Computed values

## indium aluminum arsenide (InAl2As3) [P3m1, No. 156]
DFT (PBEsol) results
computed electronic band gap: 0.79 eV

## sodium chromium bromide (NaCrBr3) [P-1, No. 2]
r²SCAN+rVV10 results
computed electronic band gap: 1.15 eV

## BiSb3Se2Te4 [Cm, No. 8], two-dimensional crystal, number of layers: 2
PBE+D3(BJ) results
surface electron affinity (EA): 4.39 eV

## Cs4P2O7 [C2/m, No. 12]
r2SCAN meta-GGA results
calculated density: 4.44 g cm⁻³
energy above the convex hull of competing phases: 11 meV atom⁻¹
cohesive energy: 4.66 eV per atom

## Zn2P2Se6 [R-3, No. 148]
r²SCAN+D4 results
calculated density: 4.83 g cm⁻³
energy above the convex hull of competing phases: -9 meV atom⁻¹

## praseodymium rhenium silicide (PrRe4Si2) [Cmmm, No. 65]
DFT (PBE) results
G: 103.5 GPa
E-modulus: 258 GPa

## rubidium cadmium antimonide (RbCdSb) [P2_13, No. 198], temperature: 300
Boltzmann equation in r²SCAN results
κ_l,avg at T = 300 K (r²SCAN): 0.68 W m-1 K-1

## intermetallic LaPdPb2 [P4/mmm, No. 123]
LDA (VWN) results
remark: doubtful: it includes the strain energy of another functional's geometry
LaPb3–LaPd3 mixing energy (Pm-3m endmembers as reference): 169.5 meV atom⁻¹

## NaGa(CO3)2 [R-3]
the RPA on the volume (on PBEsol's orbitals) results
RPA equilibrium volume: 10.11 Å3/atom

## Mn3Li2Si2O8 [P1, No. 1]
DFT (PBE) results
net magnetic moment μ: 0.33 μB per atom

## H3F6N [P2_1, No. 4]
BSE on r²SCAN results
linear dichroism at the N 1s absorption edge: 9.069 Mb
E_CBM − E_peak for the first N K-edge XANES peak (BSE): 9.6 eV

## Th2SiN4 [Fddd, No. 70]
r2SCAN meta-GGA results
atomic volume: 15.0 Å3/atom

## sodium rhodium silicide (Na3RhSi) [P-6m2, No. 187]
r2SCAN meta-GGA results
heat of formation: -0.18 eV per atom

## copper cadmium palladium oxide (CuCdPd2O4) [P4_2/mmc, No. 131], double counting: following, kelvin: 600
PBEsol+DMFT at 600 K, paramagnetic results
DMFT gap in the paramagnetic phase: 0.2 eV
largest long-lived local moment along one axis in paramagnetic DMFT: 0.8 μB
highest DMFT-calculated instantaneous local moment along the quantization axis: 0.96 μB

## lithium lanthanum osmium oxide (LiLa2OsO6) [P2_1/c, No. 14]
r2SCAN meta-GGA results
degree of spin polarisation of a current flowing in the best direction: 0.0 %
maximum altermagnetic splitting ΔE_max: 0.00 eV
average altermagnetic spin splitting: 0.000 eV
altermagnetic (AM) stabilisation energy ΔE = min(E_non-AM) − min(E_AM): -2.2 meV per magnetic atom

## perovskite FeCaO3 [Pnma, No. 62]
r2SCAN meta-GGA results
remark: the magnetic order is undecided
modulus of the electron spin polarization P(E_F): 2 %

## intermetallic AgCu2Al [P-3m1, No. 164]
DFT (PBEsol) results
average DOS within approximately ±0.2 eV of the Fermi level: 0.274 states/eV per atom
average Fermi velocity: 7.985 10⁵ m/s
VRH shear modulus G: 44.70 GPa
VRH Young's modulus: 120.3 GPa
elastic tensor component C11: 180.5 GPa
elastic tensor component C12: 108.2 GPa

## intermetallic SrNi2Ga2 [I4/mmm, No. 139]
r2SCAN meta-GGA results
net magnetic moment μ: 0.00 μB per atom

## β-Sn [I4_1/amd, No. 141], (001) biaxial strain, ε = -0.8%
DFT (PBEsol) results
lowest zone-center optical phonon frequency (negative if imaginary): 46.02 cm^-1

## Fe2O5As [C2/m, No. 12]
r2SCAN meta-GGA results
atomic volume: 12.9 Å3/atom

## B4 ZnO, at 8 GPa
HSE06@PBE results
computed electronic band gap: 2.70 eV
lab value: ZnO (wurtzite, P63mc) at ambient pressure: band gap = 3.2 eV

## NaPd2S3 [P63mc]
HSE06 with spin-orbit coupling results
computed electronic band gap: 1.72 eV

## Bi2Ca4Te3Br2 [P-3m1, No. 164]
optB86b-vdW results
calculated density: 5.05 g cm⁻³

## GaInBP3 [Imm2, No. 44]
DFT (PBEsol) results
heat of formation: -0.07 eV per atom

## barium indium telluride (BaIn2Te4) [Cccm, No. 66]
G0W0 from r²SCAN (with r²SCAN's spin-orbit coupling added) results
computed lowest direct energy gap at the G0W0 level including spin–orbit interaction: 2.12 eV
computed G0W0+SOC direct–fundamental gap difference: 0.35 eV

## cristobalite-type BAsO4 [I-4, No. 82], at 2.5 GPa
HSE06+D3(BJ) results
computed direct band gap: 6.779 eV

## bismuth nickel titanium oxide (Bi2NiTiO6) [R3, No. 146]
r²SCAN+U results
computed electronic band gap: 2.97 eV

## gallium aluminum rhodium oxide (GaAl2RhO6) [R-3, No. 148]
r²SCAN, of the electrons alone, at long wavelengths results
real part of the refractive index: 2.143
birefringence δ: 0.008

## Cs3SiS3 [C2/m]
r²SCAN+rVV10 results
heat of formation: -1.37 eV per atom

## intermetallic MnBe3 [P4/mmm, No. 123]
r2SCAN meta-GGA results
largest site-resolved magnetic moment: 1.70 μB
magnetic polarization J: 0.00 T
modulus of the electron spin polarization P(E_F): 0.0 %
magnetic energy difference ΔE = E_other − E_FM (lowest-energy other order): -15 meV per magnetic atom

## tin oxide (SnO) [Pmn2_1, No. 31]
r²SCAN+rVV10 results
heat of formation: -1.33 eV per atom
lab value: SnO (tetragonal, P4/nmm): formation enthalpy = -286 kJ/mol

## rubidium silver zinc telluride (RbAgZn3Te4) [Cm, No. 8], element: Rb
PET-MAD, harmonic (on a structure that the potential relaxed and DFT didn't) results
lowest Γ-point optical phonon frequency from a machine-learned potential (negative if imaginary): -17 cm^-1
highest Γ-point phonon frequency without LO-TO splitting (machine-learning potential): 226 cm^-1
minimum phonon frequency over cell-doubling q-points with a machine-learned interatomic potential (negative values denote imaginary frequencies): -18 cm^-1
wavenumber of the largest imaginary mode from a machine-learned force field (written as negative, 0 if absent): -18 cm^-1
upper limit of the phonon spectrum predicted by an ML potential: 232 cm^-1